Computed values

When MgPd<sub>2</sub> [Pnma, no. 62] is calculated with DFT (r2SCAN), the plasma frequency is 4.54 eV, the Fermi-surface rms average of v<sub>F</sub> is 7.67 ×10⁵ m/s, the bulk resistivity × electron mean free path is 19.0 ×10⁻¹⁶ Ω m², the lowest plasma frequency ω<sub>p</sub> is 3.62 eV, the plasma frequency along the direction where it is highest is 4.98 eV and the figure of merit ρλ along the optimal transport axis is 15.4 ×10⁻¹⁶ Ω m². When InAu<sub>2</sub>SbBi<sub>2</sub>(11-20) surface [R3m, no. 160] (thickness t = 4.7 Å) is calculated with BLYP, the surface ionization energy is 3.61 eV. When Be<sub>2</sub>Ge<sub>2</sub>AsP<sub>3</sub> [C2, no. 5] is calculated with DFT (r2SCAN), the formation energy per atom is -0.31 eV atom⁻¹. We ran hybrid DFT (HSE06) on SrCa<sub>2</sub>(PO<sub>4</sub>)<sub>2</sub> [R-3m, no. 166] and found that its computed band gap E<sub>g</sub> is 7.45 eV.